- Sr3Sn2O7 [Cmc21]: DFT (r2SCAN) unit cell volume (Z = 4) 682.1 Å³
- Ga2Sn2S5 [Pna21]: DFT (r2SCAN) unit cell volume 871.9 Å³, number of atoms in the cell 36
- MgLaAuGe2 [I-4m2]: DFT (PBEsol) unit cell volume (10 atoms) 206.4 Å³
- Ag7Al [I4/mmm]: GFN1-xTB (tight binding) unit cell volume 296.5 Å³, number of formula units Z 2, volume per atom 18.53 Å³
- Nb4Mo7Au6Si20 [I4/mmm]: DFT (r2SCAN) unit cell volume (74 atoms) 1069 Å³
- hexagonal Ge2Bi2Te5 [P-3m1]: rev-vdW-DF2 unit cell volume (9 atoms) 281.2 Å³, volume per atom 31.24 Å³
- TaP [R3m]: AM05 unit cell volume (hexagonal axes) 186.4 Å³, number of formula units Z 6, volume per atom 15.53 Å³
- BaHgSbH [P4/nmm]: DFT (r2SCAN) unit cell volume (8 atoms) 201.8 Å³